Computed values

Be<sub>3</sub>ZnSe<sub>4</sub> (space group I-42m, #121) / r²SCANh / total magnetic moment: 0.00 μB per formula unit